- YCuTe2 (P3m1), temperature: 300: derived from AMSET without the carriers' screening of phonons (r2SCAN's bands fitted to HSE06's, with spin-orbit coupling), and from the phonons' Boltzmann equation (r2SCAN) maximum p-type thermoelectric figure of merit at 900 K (κ_L scaled from 300 K) 0.81
- schafarzikite-type MgSb2O4, temperature: 300: derived from AMSET without the carriers' screening of phonons (r2SCAN's bands fitted to HSE06's, with spin-orbit coupling), and from the phonons' Boltzmann equation (r2SCAN) maximum p-type thermoelectric figure of merit at 900 K (κ_L scaled from 300 K) 0.32